DFT results

CdI2-type SiS2 (P-3m1), gap: HSE06, wavelength: 589, thickness: 500
functional: r²SCAN with independent particles and HSE06's gap, at long wavelengths
long-wavelength refractive index (IPA): 2.62
static birefringence Δn (IPA): 0.224

TlCe4S8 (C2/m)
functional: r²SCAN+rVV10
mean Bader effective charge QB of Tl: 0.66 e
mean Bader effective charge QB of Ce: 1.96 e
mean Bader effective charge QB of S: -1.06 e

CrTa₂O₅N (Pc, no. 7)
functional: HSE06
calculated direct band gap: 3.40 eV
calculated electronic band gap Eg with SOC included: 3.40 eV

La₂YIn₃ (P4/mmm, no. 123)
functional: r2SCAN
lanthanum 5d occupation number per atom: 2.2
normalized first moment of the occupied La 5d projected density of states about EF: -1.77 eV
lanthanum 4f occupation number per atom: 0.1
normalized first moment of the occupied La 4f projected density of states about EF: -1.06 eV
yttrium 4d occupation number per atom: 2.1
normalized first moment of the occupied Y 4d projected density of states about EF: -2.02 eV